ferroelectric lithium metaniobate (space group R3c), magnesium substituting for lithium, Δμ at the growth limit of lowest defect ΔH_f | r²SCAN with HSE06 band edges (remark: further charges may be stable) | formation energy with Fermi level in mid gap: -1.43 eV
Sr2Bi2O5 (space group P21/m), interstitial Sr, in the growth that favours it most | r²SCAN with HSE06 band edges (remark: further charges may be stable) | formation energy with Fermi level in mid gap: 2.05 eV
olivine-type Mg2SiS4 (space group Pnma), Sm on Mg's site, site 4c at 0.23 0.25 0.49, in the growth that favours it most | r²SCAN with HSE06 band edges | formation energy with Fermi level in mid gap: 0.62 eV
Be2Si2AsP3 (space group C2), hydrogen interstitial, Δμ at the growth limit of lowest defect ΔH_f | r²SCAN with HSE06 band edges | formation energy with Fermi level in mid gap: 1.85 eV
Rb2Cd(SeO3)2 (space group R-3m), chlorine substituting for oxygen, Δμ at the growth limit of lowest defect ΔH_f | r²SCAN with HSE06 band edges | formation energy with Fermi level in mid gap: 2.20 eV
Sc3In3ZrSe8 (space group R-3m), fluorine substituting for selenium, Wyckoff 6c, x = 0, y = 0, z = 0.23, in the chemical potential limit that most favors the defect | r²SCAN+rVV10 with HSE06 band edges | formation energy with Fermi level in mid gap: 1.23 eV
SrCuSF (space group P4/nmm), strontium antisite on the copper site, Δμ at the growth limit of lowest defect ΔH_f | r²SCAN with HSE06 band edges | formation energy with Fermi level in mid gap: 4.31 eV
Ba3(BO3)P (space group P63/mmc), carbon substituting for phosphorus, Δμ at the growth limit of lowest defect ΔH_f | r²SCAN with HSE06 band edges | formation energy with Fermi level in mid gap: 3.06 eV
HfAs8O18 (space group C2/c), F on O's site, site 8f at 0.2 0.44 0.56, in the growth that favours it most | r²SCAN with HSE06 band edges | formation energy with Fermi level in mid gap: 1.25 eV
berlinite (aluminium orthophosphate) (space group P3121), chlorine substituting for oxygen, Wyckoff 6c, x = 0.16, y = 0.74, z = 0.78, in the chemical potential limit that most favors the defect | r²SCAN with HSE06 band edges | formation energy with Fermi level in mid gap: 1.44 eV
HfZr3O8 (space group P1), Zr vacancy, site 1a at 0.0 0.5 0.56, in the growth that favours it most | r²SCAN with HSE06 band edges | formation energy with Fermi level in mid gap: 2.34 eV
In2Se3 (indium sesquiselenide) (space group Cc), hydrogen interstitial, Δμ at the growth limit of lowest defect ΔH_f | r²SCAN+rVV10 with HSE06 band edges (remark: further charges may be stable) | formation energy with Fermi level in mid gap: 0.80 eV